DFT-r2SCAN run on RbCd4As3 [P4/mmm] finished: density = 5.79 g/cm³, decomposition energy ΔEd (compound minus competing phases) = 9 meV/atom, cohesive energy = 2.05 eV atom⁻¹